Computed values

Q: What does GGA-PBEsol give for Ba₂NPtZn in P4/mmm?
A: The crystallographic density D_x is 7.320 g cm⁻³, the mean nearest-neighbor separation is 2.592 Å, the a-axis length is 5.726 Å, the unit-cell parameter c is 3.799 Å and the average of the 2 shortest interatomic distances from the Pt site is 1.899 Å.

Q: What does GGA-PBEsol give for MgCdS2 in I-42d (remark: without LO-TO splitting)?
A: The highest phonon wavenumber at q = 0 (without LO–TO splitting) is 347 cm^-1.

Q: What does r2SCAN+rVV10 give for Sn-119 Mossbauer data on Cl₆NiSn in P3̄1c?
A: The isomeric shift of Sn referred to CaSnO₃ or SnO₂ is 0.75 mm/s, the tin quadrupole splitting Δ is -0.09 mm/s, the V_zz(Sn) is 1.12 ×10²¹ V/m² and the asymmetry parameter of the electric field gradient at Sn is 0.00.

Task: estimate the r2SCAN meta-GGA result for CuGdPb in P6₃/mmc.
Answer: worst-axis resistivity scaling figure of merit ρ_0 × λ 70.9 ×10⁻¹⁶ Ω m²

Task: estimate the r2SCAN+rVV10 result for C₅H₉N₂O₈Y in C222₁.
Answer: computed derivative of the smallest direct gap with respect to ln V 0.52 eV and bulk modulus B 40.8 GPa

Q: What does r2SCAN meta-GGA give for LaPt₂Si₃ in I4/mmm?
A: The V_zz(La) is 1.40 ×10²¹ V/m², the asymmetry parameter of the electric field gradient at La is 0.00, the absolute value of eQV_zz/h at the lanthanum nucleus is 6.98 MHz and the highest pure quadrupole resonance frequency of lanthanum is 1.50 MHz.

Q: What does r2SCAN+U give for CaLaMnNbO₆ in Pc?
A: The d_NN(Nb–O) is 1.98 Å, the d_NN(Mn–O) is 2.15 Å, the d_NN(Ca–O) is 2.35 Å and the d_NN(La–O) is 2.37 Å.

Task: estimate the r2SCAN+rVV10 result for BiAlS3 in P21/c (at 600 K).
Answer: upper cut-off frequency enclosing 50% of the integrated spectral thermal conductivity κ(ω) for 100 nm grains 32 cm^-1 and upper cut-off frequency enclosing 90% of the integrated spectral thermal conductivity κ(ω) for 100 nm grains 175 cm^-1

Q: What does r2SCAN+U shifted to the HSE06 gap give for SrMn2CrF8 in Cmmm?
A: The optical absorption edge at 1 μm⁻¹ (direct transitions only) is 4.93 eV, the computed absorption edge offset above E_g is 1.75 eV, the optical absorption edge at 10 μm⁻¹ (direct transitions only) is 7.67 eV, the absorption coefficient at 589 nm from direct transitions is 0.00 per μm and the theoretical maximum power conversion efficiency of a 0.5 μm thick solar cell from direct absorption is 0.1 %.

Task: estimate the r2SCAN meta-GGA result for S₄Se₂W₃ in P3m1.
Answer: NLO coefficient d_powder 3.52 pm/V, maximum SHG coefficient d for parallel pump and harmonic polarizations 4.97 pm/V and Miller's rule coefficient Δ 0.004 pm/V

Task: estimate the r2SCAN meta-GGA result for AuBiCaPd in F4̄3m.
Answer: d_NN(Ca–Au) 3.04 Å, d_NN(Ca–Pd) 3.04 Å and d_NN(Pd–Bi) 3.04 Å

Q: What does r2SCAN meta-GGA give for GePt₂SnSr in P4/nmm?
A: The reflectance at a wavelength of 450 nm is 54 %, the reflectance at a wavelength of 550 nm is 59 %, the reflectance at a wavelength of 633 nm is 62 % and the reflectance at a wavelength of 650 nm is 63 %.

Task: estimate the r2SCAN meta-GGA result for Co₄Pt in I4/m.
Answer: unscreened Drude ħω_p 6.28 eV, LSPR quality factor −ε′/ε″ (λ = 633 nm) 0.46, solar absorptance at zero transmittance 29 %, visible transmittance T_vis at a film thickness of 10 nm 20 %, hyperbolic window width 0.00 eV and avg. Im ε_inter for λ from 800 to 2500 nm 47

Task: estimate the r2SCAN-L result for a Sb-for-Sn substitution in Ag₂S₂SnTe₂Zn in Fmm2 (1 out of 4).
Answer: computed E_LUMO − E_HOMO 0.000 eV

Task: estimate the GGA-PBEsol result for Sc2ZnAl in P4/mmm (remark: without LO-TO splitting).
Answer: highest phonon wavenumber at q = 0 (without LO–TO splitting) 279 cm^-1

Q: What does r2SCAN with spin–orbit coupling give for AgCl₆GdRb₂ in Fm3̄m?
A: The spin magnetization is 0.27 T.

Q: What does r2SCAN meta-GGA give for CuRu2(P2O7)2 in P-1?
A: The elastic modulus c24 is 28.2 GPa, the elastic modulus c25 is 25.6 GPa, the elastic modulus c26 is -11.3 GPa, the elastic modulus c34 is 5.7 GPa, the elastic modulus c35 is -5.6 GPa and the elastic modulus c36 is -26.6 GPa.

Task: estimate the r2SCAN meta-GGA result for Mg₂RhSc₃ in Cmmm.
Answer: lightness (L*) 78, CIELAB a* (+ red, − green) -1, CIE b* 10 and C* value in CIELAB color space 10

Q: What does r2SCAN meta-GGA give for BaPd₅Si₃ in Cmcm?
A: The Fermi-level density of states is 0.36 per eV per atom.

Task: estimate the r2SCAN+U result for Br₉Li₂Rb₃U in P3̄m1.
Answer: effective density of states in the valence band at 300 K 5.6e+19 cm^-3, energy offset ΔE to the next same-spin valence band 0.07 eV and energy distance to the opposite-spin VBM 0.16 eV

Q: What does r2SCAN meta-GGA give for In₂IrNi in P4/mmm?
A: The ΔH_f is -0.12 eV per atom.

Q: What does r2SCAN+rVV10 give for melt-quenched amorphous aluminum hafnium strontium oxide (Al₀.₇₇Hf₀.₁₇Sr₀.₀₆O₁.₅₅₅) (remark: a learned potential made the glass; this method failed its lab check; its conductivities tend to be low)?
A: The κ_AF(600 K) is 1.35 W m-1 K-1.

Task: estimate the r2SCAN meta-GGA result for GaAlO3 in R32 (remark: without LO-TO splitting).
Answer: highest phonon wavenumber at q = 0 (without LO–TO splitting) 727 cm^-1

Q: What does r2SCAN meta-GGA give for a (131)-oriented surface of B₂NiW in Cmcm?
A: The electron work function is 5.01 eV.